Calculated properties

- GdRu2SiC (Cmcm): r²SCAN fractional change in magnetic moment per fractional change in volume 0.02, bulk modulus 190 GPa
- scheelite-type CaSeO4, Ca-site Co: r2SCAN with HSE06 band edges (remark: further charges may be stable) ZPL energy for hole capture by the -2 charge state 4.14 eV, E_rel (h⁺ capture at q = -2) 1.75 eV, mean energy of the phonons coupled to hole capture by a centre of charge -2 33 meV, lower bound on the HR factor for hole capture at charge -2 53.3, classical activation energy for non-radiative capture of a hole by the defect with charge -2 0.82 eV, PL peak position for radiative hole capture by the -2 charge state 2.39 eV
- NbF4 (I4/mmm), temperature: 300: r2SCAN+rVV10 (remark: without scattering by spins) maximum directional lattice thermal conductivity at 300 K from the Boltzmann transport equation with r2SCAN 5.67 W m-1 K-1, isotopically pure average lattice thermal conductivity at 300 K (r2SCAN, BTE) 4.38 W m-1 K-1, κL along a at 300 K (BTE, r2SCAN) 5.67 W m-1 K-1, lattice thermal conductivity along the b axis at 300 K (BTE, r2SCAN) 5.67 W m-1 K-1, lattice thermal conductivity along the c axis at 300 K (BTE, r2SCAN) 1.79 W m-1 K-1
- Pm-3m Cu3Au(110) on F-43m YNiSb(110): r2SCAN+rVV10 (remark: this method failed a lab check: work of separation) work of separation (WoS) 2.51 J/m2
- SrAl2GeO6 (C2/c), Al-site Mg: r2SCAN with HSE06 band edges number of unpaired electrons in the +1 charge state 0.00, number of unpaired electrons in the 0 charge state 1, number of unpaired electrons in the -1 charge state 0.00
- amorphous 63.9SiO2-33SrO-3.1Al2O3 (mol%): r2SCAN+rVV10 (remark: a learned potential made the glass) ρ 3.13 g/cm3
- AgSnGaF6 (P312), -3% biaxial strain in the (11-20) plane, other dimensions held: r²SCAN lowest optical phonon frequency at Γ (imaginary shown as negative) -87.72 1/cm, mean clamped-ion dielectric constant 3.024, n∞ (orientational average) 1.739
- BaMg6Bi4 (I4/mmm): r2SCAN+rVV10 calculated band gap 0.00 eV